First-principles data

At the HSE level, Se$_2$TeTh (#6) shows a complexity factor of the holes in HSE06 of 1.6, a hole mass in HSE06, in the lightest direction of 1.06 mₑ, a hole mass in HSE06, in the heaviest direction of 5.34 mₑ, a least vertical distance from the holes' band to the next, near its edge, in HSE06 of 0.07 eV, an assured complexity factor of the holes in HSE06 of 1.5 and an assured density-of-states mass of the holes in HSE06 of 1.84 mₑ. According to HSE, As$_6$Ba$_3$Cd$_5$Mg (#157) has a complexity factor of the holes in HSE06 of 0.9, a hole mass in HSE06, in the lightest direction of 0.27 mₑ, a hole mass in HSE06, in the heaviest direction of 0.58 mₑ, a least vertical distance from the holes' band to the next, near its edge, in HSE06 of 0.07 eV, an assured complexity factor of the holes in HSE06 of 0.9 and an assured density-of-states mass of the holes in HSE06 of 0.30 mₑ. At the HSE level, AgCdCuSiTe$_4$ (#82) shows a complexity factor of the holes in HSE06 of 1.5, a hole mass in HSE06, in the lightest direction of 0.39 mₑ, a hole mass in HSE06, in the heaviest direction of 0.47 mₑ, a least vertical distance from the holes' band to the next, near its edge, in HSE06 of 0.01 eV, an assured complexity factor of the holes in HSE06 of 1.5 and an assured density-of-states mass of the holes in HSE06 of 0.59 mₑ.